Computed values

| Crystal | Space group | Case | Functional | Result | measured |
|---|---|---|---|---|---|
| Ga2TeS2 | I4_1md | 300 K | r²SCAN+rVV10 | phononic part of the thermal conductivity for heat flow along the crystallographic a axis 4.3 W/(m·K); lattice thermal conductivity along [010] 4.3 W/(m·K); c-axis phonon thermal conductivity kph 4.5 W/(m·K) | - |
| SrTi(BO3)2 | R-3 | 300 K | DFT-r2SCAN | phononic part of the thermal conductivity 5.5 W/(m·K); lattice thermal conductivity κl in the absence of isotopic disorder 5.5 W/(m·K); lattice thermal conductivity of a polycrystal with 100 nm grains 4.1 W/(m·K); thermal diffusivity α (lattice only) 2.3 mm²/s; CV 2.36 MJ/(m³ K); mode-heat-capacity-weighted average anharmonic linewidth as a percentage of frequency 2.3 | - |
| Cs4Mn2PdF12 | I4_1/amd | 300 K | r²SCAN+U | phononic part of the thermal conductivity 0.72 W/(m·K); lattice thermal conductivity κl in the absence of isotopic disorder 0.72 W/(m·K); lattice thermal conductivity of a polycrystal with 100 nm grains 0.65 W/(m·K); thermal diffusivity α (lattice only) 0.36 mm²/s; CV 1.97 MJ/(m³ K); mode-heat-capacity-weighted average anharmonic linewidth as a percentage of frequency 7.1 | - |
| GdCr3(BO3)4 | R32 | at 300 K | r²SCAN+U | phononic part of the thermal conductivity for heat flow along the crystallographic a axis 7.3 W/(m·K); lattice thermal conductivity along [010] 7.3 W/(m·K); c-axis phonon thermal conductivity kph 8.7 W/(m·K) | - |
| SrMnAsF | P4/nmm | 300 K | DFT-r2SCAN | phononic part of the thermal conductivity 6.8 W/(m·K); lattice thermal conductivity κl in the absence of isotopic disorder 6.8 W/(m·K); lattice thermal conductivity of a polycrystal with 100 nm grains 4.5 W/(m·K); thermal diffusivity α (lattice only) 3.4 mm²/s; CV 2.00 MJ/(m³ K); mode-heat-capacity-weighted average anharmonic linewidth as a percentage of frequency 1.2 | - |
| AgMnSnS4 | Imma | 300 K | DFT-r2SCAN | phononic part of the thermal conductivity 2.2 W/(m·K); lattice thermal conductivity κl in the absence of isotopic disorder 2.2 W/(m·K); lattice thermal conductivity of a polycrystal with 100 nm grains 1.5 W/(m·K); thermal diffusivity α (lattice only) 1.2 mm²/s; CV 1.81 MJ/(m³ K); mode-heat-capacity-weighted average anharmonic linewidth as a percentage of frequency 2.9 | - |
| Ba3(VO)2(PO4)4 | P-1 | 300 K | DFT-r2SCAN | phononic part of the thermal conductivity 1.1 W/(m·K); lattice thermal conductivity κl in the absence of isotopic disorder 1.1 W/(m·K); lattice thermal conductivity of a polycrystal with 100 nm grains 1.0 W/(m·K); thermal diffusivity α (lattice only) 0.54 mm²/s; CV 1.99 MJ/(m³ K); mode-heat-capacity-weighted average anharmonic linewidth as a percentage of frequency 4.5 | - |
| Sr6YAl(BO3)6 | R-3 | at 300 K | DFT-r2SCAN | phononic part of the thermal conductivity 2.4 W/(m·K); lattice thermal conductivity κl in the absence of isotopic disorder 2.4 W/(m·K); lattice thermal conductivity of a polycrystal with 100 nm grains 1.9 W/(m·K); thermal diffusivity α (lattice only) 1.1 mm²/s; CV 2.29 MJ/(m³ K); mode-heat-capacity-weighted average anharmonic linewidth as a percentage of frequency 2.3 | - |
| LiMnO(AsO4) | P-1 | at 600 K | r²SCAN+U | phononic part of the thermal conductivity for heat flow along the crystallographic a axis 3.3 W/(m·K); lattice thermal conductivity along [010] 3.6 W/(m·K); c-axis phonon thermal conductivity kph 3.9 W/(m·K) | - |
| GaCr3TiSe8 | R3m | at 600 K | DFT-r2SCAN | phononic part of the thermal conductivity 4.0 W/(m·K); lattice thermal conductivity κl in the absence of isotopic disorder 4.0 W/(m·K); lattice thermal conductivity of a polycrystal with 100 nm grains 2.3 W/(m·K); thermal diffusivity α (lattice only) 2.1 mm²/s; CV 1.86 MJ/(m³ K); mode-heat-capacity-weighted average anharmonic linewidth as a percentage of frequency 1.6 | - |
| antifluorite Be2C | - | 300 K | DFT-r2SCAN | phononic part of the thermal conductivity 110 W/(m·K); lattice thermal conductivity κl in the absence of isotopic disorder 110 W/(m·K); lattice thermal conductivity of a polycrystal with 100 nm grains 64 W/(m·K); thermal diffusivity α (lattice only) 35 mm²/s; CV 3.13 MJ/(m³ K); mode-heat-capacity-weighted average anharmonic linewidth as a percentage of frequency 0.46 | thermal conductivity 21 W/(m K) (cubic, 293 K) |
| YBi2O4Br | P4/mmm | 600 K | DFT-r2SCAN | phononic part of the thermal conductivity for heat flow along the crystallographic a axis 4.8 W/(m·K); lattice thermal conductivity along [010] 4.8 W/(m·K); c-axis phonon thermal conductivity kph 0.85 W/(m·K) | - |